First-principles data

Compound, Symmetry, Case, Theory, Remark, Result
AlMo3Ru2, P4/mmm, on the lattice of Ta3Ru2Al, r²SCAN, -, average DOS within approximately ±0.2 eV of the Fermi level 1.030 states/eV per atom; unscreened plasma energy averaged over polarisation directions 4.561 eV; in-plane Drude plasma frequency 5.362 eV; unscreened plasma frequency along c 2.212 eV; direction-averaged resistivity scaling figure of merit (ρ_0λ) 9.024 10⁻¹⁶ Ω m²; basal-plane ρλ 6.497 10⁻¹⁶ Ω m²
C5Ta4W, I4/m, -, GGA-PBE, -, ρ_calc 14.54 g/cc; decomposition energy (negative if stable) 83 meV atom⁻¹; cohesive energy of the solid 8.45 eV/atom; D(E_F) 0.36 per eV per atom
CN2Ta2V, P3m1, -, SevenNet-0 (machine-learned potential), without LO-TO splitting, top zone-centre optical mode 591 cm-1
Tl2BaCr2O8, R-3m, -, r²SCAN, -, calculated smallest direct gap 2.77 eV